Computed values

When cubic CoMn<sub>3</sub>Si (space group P2<sub>1</sub>3, cubic) is calculated with r²SCAN (remark: the magnetic order is undecided), the magnetic moment is 0.68 Bohr magnetons per atom.

We ran WC on rhombohedral ordered Sn<sub>0.125</sub>Ge<sub>0.25</sub>Si<sub>0.625</sub> (space group R3m, rhombohedral) (remark: doubtful: it includes the strain energy of another functional's geometry) and found that its E<sub>f</sub> is 0.08 eV atom⁻¹.

We ran r²SCAN on monoclinic Al<sub>4</sub>GaInN<sub>3</sub>P<sub>3</sub> (space group Cm, monoclinic) (+3% strain along [100], no Poisson relaxation) and found that its lowest Γ-point phonon frequency excluding acoustic modes (imaginary reported as negative) is 96.63 cm^-1.

We ran r²SCAN on Ga substituting for Ge in CaScCu2Ge2 (space group P-3m1) (12.5% Ga) and found that its a-axis lattice constant is 4.224 angstrom, its cell length c is 7.066 angstrom, its average distance from the impurity site to the 3 nearest atoms is 2.431 angstrom and its relative change in mean atomic volume is 0.082 %.

When the La-Y pair (La<sub>Hf</sub>–Y<sub>Hf</sub>) in polar orthorhombic hafnia (space group Pca2<sub>1</sub>, orthorhombic) is calculated with r²SCAN (remark: the host may rearrange around La_Hf–Y_Hf(+1)), the donor level (+/0) above E<sub>v</sub> is -0.05 eV.

When electrons in the conduction band of monoclinic SnHgCu<sub>2</sub>Te<sub>2</sub>Se<sub>2</sub> (space group C2, monoclinic) is calculated with HSE06 + SOC, the peak thermoelectric power factor per relaxation time at 300 K is 3.1 ×10¹⁰ W/(m K² s), the peak thermoelectric power factor per relaxation time at 600 K is 11 ×10¹⁰ W/(m K² s) and the peak thermoelectric power factor per relaxation time at 900 K is 21 ×10¹⁰ W/(m K² s).

When C10H16Br4Se (space group C2/c) is calculated with r2SCAN+rVV10, the energy above the ground-state hull is 65 meV atom⁻¹, the crystal binding energy relative to isolated atoms is 4.10 eV atom⁻¹ and the theoretical density is 2.55 g cm⁻³.

We ran r²SCAN on HoIrGe (space group Pnma) and found that its shear modulus G is 72.2 GPa, its Young's modulus is 187 GPa, its Poisson's ratio (μ) is 0.29, its theoretical density is 13 g cm⁻³, its bulk modulus is 149 GPa and its universal anisotropy index A^U is 0.33.

We ran r2SCAN+rVV10 on In5Bi2Te (space group Cm) and found that its average Bader charge of In is 0.24 e, its average Bader charge of Bi is -0.25 e and its average Bader charge of Te is -0.73 e.

We ran r2SCAN+rVV10 on amorphous In–Al–Sn–Ga–O (28.7 at.% In, 5.1 at.% Al, 3.1 at.% Sn, 2.4 at.% Ga and 60.6 at.% O) (remark: a learned potential made the glass) and found that its Cahill–Pohl κ<sub>min</sub> at 300 K is 0.94 W/mK, its high-temperature minimum thermal conductivity (Cahill model) is 1.1 W/mK, its v<sub>L</sub> is 5.20 km/s and its transverse sound velocity is 2.62 km/s.

We ran r²SCAN on antiperovskite BiSr<sub>3</sub>N and found that its calculated dE_g/d ln V is 1.66 eV, its dE_g/dP is -34.7 meV per GPa and its calculated direct-gap volume deformation potential a<sub>V</sub> is 1.66 eV.

When orthorhombic Zn<sub>8</sub>Ir<sub>2</sub>Rh (space group Immm, orthorhombic) is calculated with r²SCAN, the mean Bader basin volume V<sub>Bader</sub> of Rh is 17.6 Å3, the mean Bader basin volume V<sub>Bader</sub> of Ir is 20.3 Å3 and the mean Bader basin volume V<sub>Bader</sub> of Zn is 12.1 Å3.